Calculated properties

Bi2Sb2GeTe7 (P-3m1, #164), random solid solution by hybrid DFT (HSE06) => theoretical bandgap 0.8 eV